Simulation summary

- Ca2MnZrO6 (P21/c), temperature: 300 K: r²SCAN+U lattice thermal conductivity 6.1 W/(m·K), lattice thermal conductivity without isotope scattering 6.2 W/(m·K), polycrystalline lattice thermal conductivity (100 nm grain size) 4.4 W/(m·K), phononic thermal diffusivity 2.2 mm²/s, CV/V 2.78 MJ/(m³ K), mode-heat-capacity-weighted average anharmonic linewidth as a percentage of frequency 1.8
- Rb2Se3 (Cmc21), temperature: 300 K: r²SCAN+rVV10 lattice thermal conductivity 0.70 W/(m·K), lattice thermal conductivity without isotope scattering 0.70 W/(m·K), polycrystalline lattice thermal conductivity (100 nm grain size) 0.59 W/(m·K), phononic thermal diffusivity 0.57 mm²/s, CV/V 1.22 MJ/(m³ K), mode-heat-capacity-weighted average anharmonic linewidth as a percentage of frequency 3.7
- SrAu2P4 (Fddd), temperature: 300 K: r²SCAN lattice thermal conductivity 2.5 W/(m·K), lattice thermal conductivity without isotope scattering 2.5 W/(m·K), polycrystalline lattice thermal conductivity (100 nm grain size) 2.2 W/(m·K), phononic thermal diffusivity 1.5 mm²/s, CV/V 1.66 MJ/(m³ K), mode-heat-capacity-weighted average anharmonic linewidth as a percentage of frequency 1.6
- luzonite-type InGa3As4, temperature: 300 K: r²SCAN+rVV10 lattice thermal conductivity 24 W/(m·K), lattice thermal conductivity without isotope scattering 25 W/(m·K), polycrystalline lattice thermal conductivity (100 nm grain size) 9.4 W/(m·K), phononic thermal diffusivity 15 mm²/s, CV/V 1.63 MJ/(m³ K), mode-heat-capacity-weighted average anharmonic linewidth as a percentage of frequency 0.66